{"compound": "Ti2NbC", "space_group": "C2/m", "method": "r2SCAN", "superconducting gap [meV]": 0.58, "gap spread [%]": 88, "London penetration depth [nm]": 60, "coherence length [nm]": 77, "Sommerfeld coefficient with phonon enhancement [mJ/(K² mol of formula units)]": 12, "states of both spins at Fermi level [per eV per atom]": 0.79}
{"compound": "MnSn₄Te₅", "space_group": "I4, #79", "system": "(100) facet, terminated by Sn over Te, from the bulk band edges", "method": "r²SCAN+rVV10", "surface ionization energy [eV]": 4.28}
{"compound": "V₂CTe₂", "space_group": "P3̄m1, #164", "method": "r²SCAN+rVV10", "layer strain when freed [%]": 0.0, "layer spacing in the crystal [Å]": 9.54, "shortest contact between layers [Å]": 4.11}
{"compound": "Ti₆Mo₂Zn", "space_group": "C2/m, #12", "system": "(001) facet, terminated by half a plane of Zn over Ti", "method": "r2SCAN", "work function [eV]": 3.76}
{"compound": "In2Se3-tet on SnSe", "method": "r²SCAN+rVV10 with HSE06 band edges", "electron barrier from the lower sheet into the upper [eV]": -0.808}
{"compound": "W2Cr3Fe", "space_group": "Amm2", "system": "on the lattice of W2Cr3Mo", "method": "MACE-MPA-0 (machine-learned potential)", "lowest optical phonon at the zone centre (negative if imaginary) [cm⁻¹]": 94.57}
{"compound": "Mg3CrBr8", "space_group": "C2/m", "method": "r²SCAN+U+rVV10", "field gradient Vzz (Cr) [×10²¹ V/m²]": 10.5, "field gradient's asymmetry (Cr)": 0.04, "quadrupole coupling size (Cr) [MHz]": 37.9, "highest NQR line (Cr) [MHz]": 19.0}
{"compound": "Li₄Pu₃AsS₈", "space_group": "R3̄m, #166", "method": "r2SCAN", "net moment [μB/atom]": 0.94}
{"compound": "Zn₂InGaO₅", "space_group": "P6₃/mmc, #194", "system": "(101̄0) facet", "method": "r2SCAN", "surface energy [J/m2]": 1.08}
{"compound": "Ni3Pt2Au", "space_group": "P4/mmm", "method": "r2SCAN", "interband ε2 (3 eV)": 12, "interband ε2 (5 eV)": 5.4}
{"compound": "FeAl₂", "space_group": "Fddd, #70", "method": "LDA", "energy of formation [eV/atom]": -0.41, "measured": "FeAl2 (P-1): formation enthalpy -18.9 kcal/mol (298 K)"}
{"compound": "Rb₂UPuSe₆", "space_group": "Fm3̄m, #225", "method": "r²SCAN+rVV10", "computed whole band gap of the insulating spin [eV]": 0.58}
{"compound": "Ca₂CuAg", "space_group": "Amm2, #38", "method": "r2SCAN", "interband ε2 (3 eV)": 3.8, "interband ε2 (5 eV)": 2.3}
{"compound": "NpBr₆Cl", "space_group": "C2/m, #12", "method": "r²SCAN+rVV10", "electron density of states mass [m_e]": 17, "effective density of conduction states at 300 K [per cm³]": 1.8e+21, "distance to the next conduction band of its spin [eV]": 0.00, "hole mass [m_e]": 4.3, "hole density of states mass [m_e]": 5.7, "effective density of valence states at 300 K [per cm³]": 3.4e+20}
{"compound": "YPdSn₂", "space_group": "P4/nmm, #129", "method": "r2SCAN", "mean Bader basin volume (Y) [Å³]": 16.9, "mean Bader basin volume (Pd) [Å³]": 24.1, "mean Bader basin volume (Sn) [Å³]": 26.4}
{"compound": "amorphous Sb21Si18S61", "method": "r²SCAN+rVV10", "remark": "a learned potential made the glass", "density [g/cm³]": 2.95}
{"compound": "Pb₂MgBr₆", "space_group": "C2/m, #12", "method": "r²SCAN shifted to the HSE06 gap + SOC", "refractive index at long wavelengths": 2.23, "electronic permittivity": 4.96, "refractive index at 589 nm": 2.35, "birefringence at long wavelengths": 0.052, "birefringence at 589 nm": 0.066, "Abbe number": 13}
{"compound": "PoF4", "space_group": "I41/amd", "method": "r2SCAN", "field gradient Vzz (Po) [×10²¹ V/m²]": 16.3, "field gradient's asymmetry (Po)": 0.00, "field gradient Vzz (F) [×10²¹ V/m²]": 9.64, "field gradient's asymmetry (F)": 0.25}
{"compound": "MnAl₁₂", "space_group": "Im3̄, #204", "system": "substitutional Pb impurity at the Mn site (PbMn), sublattice concentration 1/4", "method": "r²SCAN+rVV10", "density of states within about 0.4 eV of the Fermi level [states/eV per atom]": 0.353}
{"compound": "Y₂O₂Se", "space_group": "P3̄m1, #164", "method": "GLLB-SC", "computed band gap [eV]": 4.24}
{"compound": "In5Bi3", "space_group": "I4/mcm", "method": "r²SCAN+rVV10", "volume [Å³/atom]": 28.2}
{"compound": "Ti₃Mo₅", "space_group": "P4̄m2, #115", "method": "PBEsol", "remark": "without LO-TO splitting", "top optical phonon [cm-1]": 280}
{"compound": "Nb2PtGa", "space_group": "Pmmm", "method": "r2SCAN", "field gradient Vzz (Nb) [×10²¹ V/m²]": 3.59, "field gradient's asymmetry (Nb)": 0.07, "quadrupole coupling size (Nb) [MHz]": 27.8, "highest NQR line (Nb) [MHz]": 4.63, "field gradient Vzz (Ga) [×10²¹ V/m²]": -7.40, "field gradient's asymmetry (Ga)": 0.26}
{"compound": "Rb₃Tm₂BiS₆", "space_group": "C2/m, #12", "method": "r²SCAN+rVV10", "mean Bader basin volume (Rb) [Å³]": 27.0, "mean Bader basin volume (Tm) [Å³]": 14.7, "mean Bader basin volume (Bi) [Å³]": 22.0, "mean Bader basin volume (S) [Å³]": 31.6}